{"compound": "CaVSi4O11", "space_group": "Pna21", "method": "r2SCAN+U", "average volume per atom [Å³/atom]": 15.3}
{"compound": "BaSr4O5", "space_group": "C2/m", "method": "r2SCAN+rVV10", "average volume per atom [Å³/atom]": 17.8}
{"compound": "Na5LiSb2", "space_group": "P4/mmm", "method": "PET-OMat-S+D3(BJ) (machine-learned potential)", "average volume per atom [Å³/atom]": 24.0}
{"compound": "CsCeS2", "space_group": "R-3m", "method": "r2SCAN", "average volume per atom [Å³/atom]": 31.8}
{"compound": "SnGeSi2O8", "space_group": "C2/m", "method": "LDA", "average volume per atom [Å³/atom]": 9.0}
{"compound": "MgSc4Al6O16", "space_group": "C2/m", "method": "PBE0", "average volume per atom [Å³/atom]": 11.2}
{"compound": "LaPt2CuGa2", "space_group": "Cmmm", "method": "r2SCAN", "average volume per atom [Å³/atom]": 17.7}
{"compound": "Ba2SeH2", "space_group": "P-3m1", "method": "PBEsol", "average volume per atom [Å³/atom]": 26.3}
{"compound": "Hf2MoCoIr2Si3", "space_group": "Amm2", "method": "MACE-MPA-0 (machine-learned potential)", "average volume per atom [Å³/atom]": 14.8}
{"compound": "Sr2ZnCd3Ga2Si2", "space_group": "C2", "method": "HSE06", "average volume per atom [Å³/atom]": 22.3}
{"compound": "TlNbOCl4", "space_group": "C2", "method": "r2SCAN+rVV10", "average volume per atom [Å³/atom]": 23.8}
{"compound": "RbIr2As2", "space_group": "I4/mmm", "method": "PBEsol", "average volume per atom [Å³/atom]": 22.1}
{"compound": "NaH3Se2O6", "space_group": "P2_1/c", "method": "revTPSS", "average volume per atom [Å³/atom]": 12.8}
{"compound": "MgMnPt2", "space_group": "Pmmm", "system": "4.5 GPa", "method": "LDA", "average volume per atom [Å³/atom]": 14.0}
{"compound": "PdCo2Sn4", "space_group": "C2/m", "system": "+1.6% (100) biaxial strain", "method": "HSE06", "average volume per atom [Å³/atom]": 18.6}
{"compound": "Hg2SeTe", "space_group": "Pmn2_1", "method": "TPSS", "average volume per atom [Å³/atom]": 33.6}
{"compound": "GeI3", "space_group": "R-3", "method": "PET-OMat-S+D3(BJ) (machine-learned potential)", "average volume per atom [Å³/atom]": 41.8}
{"compound": "Ni2AuIn", "space_group": "P4/mmm", "system": "+1.5% (100) biaxial strain", "method": "MACE-MPA-0 (machine-learned potential)", "average volume per atom [Å³/atom]": 15.1}
{"compound": "Y3ScGeBiSe2", "space_group": "Pm", "method": "optB88-vdW", "average volume per atom [Å³/atom]": 25.5}